Calculated properties

r2SCAN+U run on IrV3O9 (P63/mmc), (10-10) surface, on: cation finished: adsorption energy E_ads of CO on a surface metal or metalloid cation = -2.03 eV, adsorption energy E_ads of H2O on a surface metal or metalloid cation = -0.59 eV, relative energy of adsorption ΔEad(CO) − ΔEad(H2O) at a surface metal or metalloid ion = -1.43 eV